Simulation summary

- Ba2Sr4MgIn in P4mm: v2-sregTM N(E) within ~0.4 eV of E_F 1.111 states/eV per atom
- (010) orthorhombic Mn-Co-Al compound Mn2Co3Al surface in Cmmm, t_film = 5.9 Å: r2SCAN meta-GGA total magnetic moment per atom 1.9 μ_B/atom